DFT results

formula & symmetry & method & unit cell volume [Å³] & number of formula units Z \\
\hline
Ni₄SiP₇ & #1 & r2SCAN & 177.6 & 1 \\